First-principles data

Within HSE06+BSE, AlSc₂N₃ [P3̄m1] is found to have a RI at 589 nm (incl. excitons) of 3.177.